the orthorhombic V₅Sn(100) surface (Cmmm) (6.5 Å film) was studied in LDA (remark: doubtful: it includes the strain energy of another functional's geometry), where its surface energy equals 2.51 J/m2. the tetragonal ScFe₄P₂(001) surface (P4₂/mnm) (7.0 Å film) was studied in MACE-MPA-0 (machine-learned potential), where its surface energy equals 2.03 J/m2. the hexagonal SmRhSn(11-21) surface (P-62m) was studied in r2SCAN, where its surface energy equals 1.14 J/m2. The (0001) surface of Li2B10H10 (P6422) (ending in 2 H over Li) was studied in r2SCAN, where its surface energy equals 0.14 J/m2. the hexagonal TiSn(10-12) surface (P6₃/mmc) was studied in r2SCAN, where its surface energy equals 1.17 J/m2. the tetragonal GeTe₂(112) surface (I4₁/acd) was studied in r2SCAN, where its surface energy equals 0.18 J/m2. Within r2SCAN, the orthorhombic HfZrSb(101) surface (Pnma) is found to have a surface energy of 1.40 J/m2. the cubic Gd₂Si₂O₇(331) surface (Fd-3m) was studied in r2SCAN (remark: may be polar), where its surface energy equals 1.04 J/m2. Within r2SCAN, the tetragonal Hf₄Ga₂N(111) surface (P4/mmm) is found to have a surface energy of 1.69 J/m2. the perovskite SrSnO₃(120) surface (Pnma) was studied in r2SCAN+rVV10, where its surface energy equals 1.72 J/m2. the orthorhombic LaPt₂Au₃(110) surface (Imm2) was studied in LDA, where its surface energy equals 1.54 J/m2. the triclinic Al₁₁O₁₅N(1-10) surface (P1) was studied in r2SCAN (remark: may be polar), where its surface energy equals 1.72 J/m2. the hexagonal Gd₅Ge₃C(0001) surface (P6₃/mcm) was studied in r2SCAN, where its surface energy equals 0.95 J/m2. Within r2SCAN+U+rVV10, the (001) surface of TiNbV2O9F (P4/n) is found to have a surface energy of 0.39 J/m2. the hexagonal Tl₂TiSi₃O₉(10-10) surface (P6₃/m) was studied in r2SCAN+rVV10, where its surface energy equals 1.07 J/m2. the monoclinic RbCrO₃Cl(100) surface (P2₁/c) (terminated by O over Rb) was studied in r2SCAN, where its surface energy equals 0.17 J/m2.